Simulation summary

Crystal & Symmetry & Functional & Result \\
\hline
Cu2NiSiO5 & C2/m & r²SCAN+U & energy above the convex hull 42 meV/atom; density ρ 4.82 g/cc \\
V2Te2O7F2 & P-1 & r²SCAN+U+rVV10 & energy above the convex hull 14 meV/atom; density ρ 5.09 g/cc; spin-orbit-corrected formation energy per atom -1.980 eV/atom \\
Y2ZnS4 thiospinel & - & r2SCAN meta-GGA & energy above the convex hull 59 meV/atom; E_coh per atom 5.02 eV/atom; density ρ 3.73 g/cc \\
Rb2KBiF6 & Fm-3m & r2SCAN meta-GGA & energy above the convex hull 50 meV/atom; E_coh per atom 3.79 eV/atom; density ρ 4.15 g/cc; spin-orbit-corrected formation energy per atom -2.739 eV/atom \\
Tl2CdUBr8 & P2/m & r²SCAN+U & energy above the convex hull 70 meV/atom; density ρ 5.17 g/cc \\
MnW3(PO4)6 & R3 & r²SCAN+U & energy above the convex hull 16 meV/atom; density ρ 4.15 g/cc \\
Ag2CoV2S6 & C2/m & r2SCAN meta-GGA & energy above the convex hull 45 meV/atom; E_coh per atom 4.11 eV/atom; density ρ 4.44 g/cc \\
TlSr3NiO6 & C2/c & r²SCAN+U & energy above the convex hull 0.0 meV/atom; density ρ 6.75 g/cc; spin-orbit-corrected formation energy per atom -2.173 eV/atom \\
UTiO5 & C2/c & r2SCAN meta-GGA & energy above the convex hull 0.0 meV/atom; E_coh per atom 6.77 eV/atom; density ρ 6.68 g/cc; spin-orbit-corrected formation energy per atom -3.318 eV/atom \\
RbSrPS4 & P2_1/m & r²SCAN+rVV10 & energy above the convex hull 0.0 meV/atom; E_coh per atom 4.05 eV/atom; density ρ 2.97 g/cc \\
CaIn2Cl6 & C2/c & r²SCAN+rVV10 & energy above the convex hull 61 meV/atom; E_coh per atom 3.46 eV/atom; density ρ 2.76 g/cc \\
Rb2LiGdBr6 & Fm-3m & r²SCAN+rVV10 & energy above the convex hull 24 meV/atom; E_coh per atom 3.66 eV/atom; density ρ 4.17 g/cc \\
Ra2SrPoO6 & R-3 & r2SCAN meta-GGA & energy above the convex hull 0.0 meV/atom; E_coh per atom 4.68 eV/atom; density ρ 8.05 g/cc; spin-orbit-corrected formation energy per atom -2.208 eV/atom \\
Rb2Tl2PtO6 & C2/m & r2SCAN meta-GGA & energy above the convex hull 0.0 meV/atom; E_coh per atom 3.66 eV/atom; density ρ 7.71 g/cc; spin-orbit-corrected formation energy per atom -1.070 eV/atom \\
Mn2Nb2O7 & C2/m & r²SCAN+U & energy above the convex hull 46 meV/atom; density ρ 4.32 g/cc \\
Zn3Mn3O8 & C2/m & r2SCAN meta-GGA & energy above the convex hull 18 meV/atom; E_coh per atom 4.53 eV/atom; density ρ 5.52 g/cc \\
C8H8Cl2CoN4 & I4122 & r²SCAN+rVV10 & energy above the convex hull 223 meV/atom; E_coh per atom 4.81 eV/atom; density ρ 1.84 g/cc \\
BaAgPuO5 & C2/c & r2SCAN meta-GGA & energy above the convex hull 63 meV/atom; E_coh per atom 5.04 eV/atom; density ρ 6.73 g/cc; spin-orbit-corrected formation energy per atom -2.313 eV/atom \\
Cu3PSe3S & Cm & r2SCAN meta-GGA & energy above the convex hull 11 meV/atom; E_coh per atom 3.44 eV/atom; density ρ 5.21 g/cc \\
FrVS3 & P-1 & r²SCAN+rVV10 & energy above the convex hull 13 meV/atom; density ρ 4.40 g/cc; spin-orbit-corrected formation energy per atom -1.162 eV/atom \\
LiGaH4 & Cmcm & r2SCAN meta-GGA & energy above the convex hull 15 meV/atom; E_coh per atom 2.44 eV/atom; density ρ 1.99 g/cc \\
C12H9EuN2O8 & Cc & r²SCAN+rVV10 & energy above the convex hull 171 meV/atom; E_coh per atom 5.36 eV/atom; density ρ 2.33 g/cc \\
C20H14O2 & P-1 & r²SCAN+rVV10 & energy above the convex hull 198 meV/atom; E_coh per atom 5.42 eV/atom; density ρ 1.43 g/cc \\
EuGe3I8 & P3m1 & r²SCAN+rVV10 & energy above the convex hull 18 meV/atom; E_coh per atom 2.86 eV/atom; density ρ 5.15 g/cc; spin-orbit-corrected formation energy per atom -0.663 eV/atom \\